Computed values

compound & space group & method & energy above the hull (EAH) [meV/atom] & cohesive energy of the solid [eV/atom] & theoretical density [g cm⁻³] \\
\hline
Rb$_3$K$_4$LiCl$_8$ & #12 & r2SCAN+rVV10 & 57 & 3.35 & 2.37 \\